Calculations on ZnGa2GeN4 (I-42m) with HSE06+D3 yield a formation energy per atom of -0.49 eV per atom.
With DFT-r2SCAN, we obtain for YbZn13 (Fm-3c) an unscreened Drude plasma frequency ħω_p of 3.53 eV, a lowest plasmon energy of 11.72 eV, a quasi-static Q_LSPR (−ε1/ε2) at 633 nm of 0.08, an opaque-surface solar absorptance α_sol of 32 %, a visible light transmission (VLT) through a 10 nm film of 9 % and an absorptive part ε2 of the interband dielectric function averaged from 800 to 2500 nm of 52.
Calculations on La2Mn2O3Se2 (I4/mmm) (300 K) with DFT-r2SCAN yield an intragranular κ_lat along the a axis (grain size 100 nm) of 2.9 W m-1 K-1, a lattice thermal conductivity along the b axis within a single 100 nm grain of 2.9 W m-1 K-1 and a lattice thermal conductivity along the c axis within a single 100 nm grain of 0.67 W m-1 K-1.
With BLYP, we obtain for Ca5Bi2O2 (P4/mmm) a calculated smallest valence-to-conduction band gap at the same k-point of 0.746 eV.
Calculations on Ca2AgAu (P2_1/m) with DFT-r2SCAN yield a ρλ product along the least favorable axis of 20.7 ×10⁻¹⁶ Ω m².
With r2SCAN+rVV10, we obtain for Cs2Ga6Ge3Te14 (P-3m1) a splitting of the top two valence bands of 0.51 eV.
Calculations on CuAlTe2(110) deposited on InP(110) with r2SCAN+rVV10 yield an Ev(CuAlTe2) - Ev(InP) of 0.69 eV.
Calculations on tetragonal PbTiO3(100) deposited on WS2(0001) with r2SCAN+rVV10 yield an ideal work of separation of 0.50 J m⁻², a shortest nearest-neighbour distance across the interface of 2.85 angstrom and a dipole potential step across the interface of 0.29 eV.
With SOGGA11, we obtain for CaMgIn2 (Fm-3m) (remark: without LO-TO splitting) a maximum zone-center phonon frequency (no LO-TO splitting) of 161 cm^-1.
With DFT-HSE06, we obtain for an O monovacancy (V_{O}) in Mg2ZnO3 (P-3m1) (2d position, fractional coordinates 1/3, 2/3, 0.83) (remark: further charges may be stable) a (+1/+2) thermodynamic transition level above the valence band edge of 2.60 eV, a (+1/+2) thermodynamic transition level below the conduction band edge of 2.37 eV, a (0/+1) thermodynamic transition level above the valence band edge of 2.89 eV and a (0/+1) thermodynamic transition level below the conduction band edge of 2.08 eV.
Calculations on Ag4Br3I (Pm-3m) with PET-OMAD-S (machine-learned potential) yield a maximum phonon frequency at Γ (simulation cell) of 132.9 cm^-1.
With DFT-r2SCAN, we obtain for BaSr4In (P4/mmm) a logarithmic derivative of the magnetic moment with respect to volume of -0.27 and a bulk modulus of 14.2 GPa.
With DFT-r2SCAN, we obtain for BaCa2MgCu (P4/mmm) an interstitial electron count per f.u. of 0.25.
Calculations on Pt3IrTe8 (C2/m) with r2SCAN+rVV10 yield an absorptive part ε2 of the interband dielectric function averaged from 800 to 2500 nm of 30.
With DFT-PBEsol, we obtain for LiBa2CuSb2 (P-6m2) a V/N of 29.2 Å³/atom.
With r2SCAN+rVV10, we obtain for CrGeTe6 (C2/m) a nearest-neighbour Cr–Te distance of 2.67 angstrom, a nearest-neighbour Cr–Ge distance of 2.69 angstrom, a nearest-neighbour Ge–Te distance of 2.69 angstrom and a shortest Te–Te distance of 2.74 angstrom.